Calculated properties

At the r²SCAN+U shifted to the HSE06 gap level, Cs3 F8 W1 [I-42m] shows a n_o(589 nm) of 1.60 and a c-axis refractive index at 589 nm of 1.62. At the r2SCAN level, Cu2 Hf1 Sc1 [Fm-3m] shows a 450 nm reflectance of 33 %, a 550 nm reflectance of 43 %, a 633 nm reflectance of 44 % and a 650 nm reflectance of 47 %. At the PBEsol level, Cu3Au-type Ni3Sn (uniaxially strained by +1.6% along [001]) shows a frequency of the lowest Γ-point optical mode (negative values denote imaginary frequencies) of 139.5 1/cm. At the SOGGA level, Lu2 S2 Te1 [P-3m1] shows a CBM effective mass of 0.34 mₑ. According to r²SCAN+rVV10, a film of rhombohedral MoS2 (0001) on K3OI (100) has an interface separation energy of 0.490 J m⁻², a shortest distance across the interface of 3.21 Å and an interfacial dipole of 2.05 eV. According to r²SCAN+rVV10, Ag3 Te3 Y1 [R-3] has a calculated band gap E_g of 1.38 eV. At the r²SCAN+rVV10 level, H2 Mn1 S2 [C2/m] shows an effective electron mass in the b direction of 0.41 mₑ and an electron m* (∥ a) of 16 mₑ. According to r²SCAN+U, CaCuSiO4·H2O [P21/c] has a minimum hydrogen–oxygen bond distance d_min of 0.98 Å, a minimum silicon–oxygen bond distance d_min of 1.62 Å, a minimum copper–oxygen bond distance d_min of 1.92 Å and a minimum calcium–oxygen bond distance d_min of 2.32 Å. At the r2SCAN level, Al2 Pt1 Y1 [Cmcm] shows a shear modulus G of 61.9 GPa, an E of 155 GPa, a Poisson's coefficient ν of 0.25, a crystallographic density D_x of 7.38 g/cm³, a K of 101 GPa and an elastic anisotropy index Aᵁ of 0.58. At the r2SCAN level, Al1 In1 Mg1 O4 [P4122] shows a highest electromechanical coupling k² in the thickness-shear mode of 0.0 %, a highest e_31,f under substrate clamping of 0.01 C m⁻² and an energy harvesting figure of merit in the optimum orientation of 0 GPa. At the HSE06 + spin-orbit coupling level, chalcopyrite zinc tin arsenide shows an undoped thermopower at 600 K with ∇T along a of -432 μV K⁻¹, an undoped thermopower at 900 K with ∇T along a of -278 μV K⁻¹, an undoped c-axis Seebeck coefficient at 600 K of -425 μV K⁻¹ and an undoped c-axis Seebeck coefficient at 900 K of -272 μV K⁻¹. At the r²SCAN+rVV10 level, TbFe(CN)6·4H2O [Cmcm] shows a Bader partial charge averaged over Tb sites of 2.32 e, a Bader partial charge averaged over Fe sites of 1.22 e, a Bader partial charge averaged over C sites of 0.88 e, a Bader partial charge averaged over O sites of -1.25 e, a Bader partial charge averaged over N sites of -1.48 e and a Bader partial charge averaged over H sites of 0.63 e. According to r2SCAN, the 193Ir Mössbauer spectrum of ScIr7 [Fm-3m] has an average isomer shift relative to Ir metal of 0.27 mm/s. At the r2SCAN level, B12 Ce8 Re13 [R-3m] shows a DOS at E_F of 0.86 per eV per atom. According to r2SCAN, YWO4 [Cmmm] has a mean atomic volume of 13.0 Å3/atom. According to MS2, Al4Zr2C5 [R-3m] has a density of states within about 0.4 eV of the Fermi energy of 0.157 states/eV per atom.